ScAlTa₂O₈ (scandium aluminum tantalum oxide) (Imm2) | LDA (remark: doubtful: it includes the strain energy of another functional's geometry) | formation energy: -3.38 eV per atom
Ag₂Zn₂F₇ (silver zinc fluoride) (Fd3̄m), (110) surface, top layer a half layer of F, then a half layer of AgZn, a half layer of F and AgZnF₃ | r²SCAN | tensile surface stress averaged over directions: 1.4 N/m
CdAlGe₃Si₃AsS (Cm) | HSE06 | calculated band gap: 1.48 eV
Fr₃CaMn₂F₉ (francium calcium manganese fluoride) (P3̄m1) | r2SCAN+U shifted to the HSE06 gap | refractive index at long wavelengths: 1.60 | electronic permittivity: 2.56 | refractive index at 589 nm: 1.61 | birefringence at long wavelengths: 0.000 | birefringence at 589 nm: 0.000 | Abbe number: 76
CdInAsS (R3m) | HSE06 | calculated band gap: 0.87 eV
K₂AtF (P4/nmm) | r2SCAN+rVV10 | mean electron effective mass: 0.35 electron masses
Y₂ScN₃ (yttrium scandium nitride) (P3̄m1), p-type transport | r2SCAN + SOC (remark: The undoped crystal's own electrons and holes change the coefficient by 10 μV/K or more up to 10¹⁹ per cm³ at 600 K and up to 10¹⁹ at 900 K, and the second set's often at heavier doping and lower temperature too. Those values, of which some even have their sign reversed, hang on the gap, and on giving electrons and holes the same relaxation time. r2SCAN usually makes a gap too narrow. HSE06 gives these bands a gap of 0.98 eV) | Seebeck coefficient at 600 K (doping 1e+18 per cm³): 164 μV/K | Seebeck coefficient at 600 K (doping 1e+19 per cm³): 398 μV/K | Seebeck coefficient at 600 K (doping 1e+20 per cm³): 222 μV/K | Seebeck coefficient at 600 K (doping 1e+21 per cm³): 82 μV/K
MnGeS₃ (P2₁/c) | r2SCAN+rVV10 | electrons per atom (filled shells, Mn 3d): 5.3 | band centre from the valence band top (filled shells, Mn 3d): -2.80 eV | electrons per atom (filled shells, Ge 4s): 1.2 | band centre from the valence band top (filled shells, Ge 4s): -10.71 eV | electrons per atom (filled shells, Ge 4p): 2.2 | electrons per atom (filled shells, S 3p): 4.7
Au₄Sn₂BiSb (gold tin bismuth antimonide) (I4/mmm) | r²SCAN | interband ε2 (3 eV): 5.5 | interband ε2 (5 eV): 3.0
V₃C₂ (vanadium carbide) (P2₁/m) | r²SCAN | reflectance (450 nm): 48 % | reflectance (550 nm): 55 % | reflectance (633 nm): 57 % | reflectance (650 nm): 57 %
CrGeNbO₆ (P4₂nm) | r2SCAN+U | electrons per atom (filled shells, Cr 3d): 4.0 | band centre from the valence band top (filled shells, Cr 3d): -2.27 eV | electrons per atom (filled shells, Ge 4s): 0.6 | band centre from the valence band top (filled shells, Ge 4s): -8.40 eV | electrons per atom (filled shells, Ge 4p): 0.9 | band centre from the valence band top (filled shells, Ge 4p): -5.64 eV
Mg₂TiO₄ (magnesium orthotitanate) (P4₁22), titanium on the magnesium site, Wyckoff site 4a, (x, y, z) = (0, 0.25, 0), atomic chemical potentials minimizing the defect formation energy | r2SCAN with HSE06 band edges | formation energy with Fermi level in mid gap: -2.63 eV
K₂CeCl₈ (potassium cerium chloride) (C2/m) | r2SCAN+rVV10 | nearest neighbours (Cl–Cl): 2.06 Å | nearest neighbours (Ce–Cl): 2.63 Å | nearest neighbours (K–Cl): 3.05 Å
double perovskite Ca₂InOsO₆, temp. 300 K | r²SCAN | lattice thermal conductivity within one 100 nm grain (a): 3.7 W/(m K) | lattice thermal conductivity within one 100 nm grain (b): 3.8 W/(m K) | lattice thermal conductivity within one 100 nm grain (c): 3.7 W/(m K)
Mg2(Se2O5)(SeO3) (P-1) | r2SCAN shifted to the HSE06 gap | refractive index at 589 nm (at 41° from b): 1.82 | refractive index at 589 nm (at 49° from a): 1.88 | refractive index at 589 nm (at 42° from a): 2.00
ScMgZrZn intermetallic (F4̄3m) | r²SCAN | states at the Fermi level per eV per atom of its element (Sc 3d): 0.94 | states at the Fermi level per eV per atom of its element (Zr 4d): 0.87 | states at the Fermi level per eV per atom of its element (Zn 3d): 0.014
Cs₄CaPu₃O₁₂ (cesium calcium plutonium oxide) (Im3̄m) | r²SCAN | net magnetic moment: 0.30 μB per atom
P3121 GeO2(10-10) on R-3 CaPdF6(01-12) | r2SCAN+rVV10 | shortest distance across: 1.86 Å
Sr₅Fe₄WO₁₅ (strontium iron tungsten oxide) (C2/m) | HSE06 | calculated band gap with spin-orbit coupling: 0.60 eV
NH₄VO₂(HPO₄) (Pca2₁) | r2SCAN+rVV10 | elastic constant (C11): 113 GPa | elastic constant (C12): 25.5 GPa | elastic constant (C13): 29.9 GPa | elastic constant (C22): 61.2 GPa | elastic constant (C23): 16.0 GPa | elastic constant (C33): 51.6 GPa
rock-salt ErAs(100) on top of cubic PbSe(110), fit 3 | r2SCAN+rVV10 (remark: this method failed a lab check: work of separation) | work of separation: 0.647 J/m²
Ca₂Rh₃As (calcium rhodium arsenide) (R3̄m) | PBEsol | lowest optical phonon at the zone centre (negative if imaginary): 96.45 cm⁻¹
La₂TiRh₄Ge₃ (lanthanum titanium rhodium germanide) (P4̄m2) | r²SCAN | plasma frequency: 2.82 eV | rms Fermi velocity: 3.34 ×10⁵ m/s | resistivity times mean free path: 21.7 ×10⁻¹⁶ Ω m² | lowest plasma frequency: 1.77 eV | highest plasma frequency: 3.23 eV | resistivity times mean free path along best axis: 16.7 ×10⁻¹⁶ Ω m²
ZrMn₂ intermetallic (I4/mmm) | HSE06 (remark: without LO-TO splitting) | highest zone-center phonon frequency: 300 cm⁻¹
PtSe4 (P21/c) | r2SCAN+D4 | formation energy: -0.20 eV per atom
BaZn₂Al₅ intermetallic (Immm), (010) surface, 11.0 Å thick | r2SCAN+SOC | work function: 4.00 eV
Ba2SeF2 (I4/mmm) | r2SCAN+rVV10 | mean phonon frequency (Ba): 100 cm-1 | mean phonon frequency (Se): 103 cm-1 | mean phonon frequency (F): 239 cm-1
Hf₂MoO₆ (hafnium molybdenum oxide) (P1̄), (012) surface, top layer O, then O and Hf₂MoO₂ | r2SCAN+U | surface energy: 1.22 J/m²
ZnAl2Te2Se2 (C2) | r2SCAN+rVV10 (remark: without LO-TO splitting) | highest zone-center phonon frequency: 358 cm⁻¹
HfAlGe (hafnium aluminum germanide) (Cmcm) | PET-OMat-S (machine-learned potential) (remark: without LO-TO splitting) | highest zone-center phonon frequency: 325 cm⁻¹
HgHF₃ (P2₁/c) | r2SCAN shifted to the HSE06 gap | onset of direct absorption at 1 per μm: 4.32 eV | calculated onset above band gap: 0.77 eV | onset of direct absorption at 10 per μm: 5.41 eV | direct absorption at 589 nm: 0.00 per μm | efficiency of an ideal solar cell 0.5 μm thick by direct absorption: 0.1 %
C₃₀H₂₈CuN₈O₆S₂ (P1̄) | r2SCAN+rVV10 | net magnetic moment: 0.01 μB per atom